Simulation summary

PbFe₂F₈ (I4̄2m) by r2SCAN+U => E above hull 30 meV atom⁻¹, density 5.27 g/cc, formation energy E_f calculated with spin–orbit coupling (SOC) -2.565 eV/atom
Cs3CeEr2S6 (C2/m) by r2SCAN+rVV10 (remark: 4f levels left out) => E above hull 9 meV atom⁻¹, density 5.07 g/cc, total magnetic moment without the Er 4f contribution 0.00 μB per formula unit
CH₇ClCuN₂O₆ (Pnma) by r2SCAN+rVV10 => E above hull 464 meV atom⁻¹, atomisation energy per atom 3.63 eV/atom, density 2.35 g/cc
C₁₆H₂₂Br₂N₂ (P1̄) by r2SCAN+rVV10 => E above hull 158 meV atom⁻¹, atomisation energy per atom 4.58 eV/atom, density 1.70 g/cc
stillwellite-type barium borophosphate by r2SCAN => E above hull 0.0 meV atom⁻¹, atomisation energy per atom 6.13 eV/atom, density 4.18 g/cc
ZrVI₆ (P3̄1m) by r2SCAN+U+rVV10 => E above hull 3 meV atom⁻¹, density 4.97 g/cc, formation energy E_f calculated with spin–orbit coupling (SOC) -0.933 eV/atom
Cs3YF6 (P21/c) by r2SCAN => E above hull 7 meV atom⁻¹, atomisation energy per atom 4.71 eV/atom, density 4.19 g/cc
KLi₃Fe(C₂O₄)₃ (C2/c) by r2SCAN+U => E above hull 61 meV atom⁻¹, density 2.24 g/cc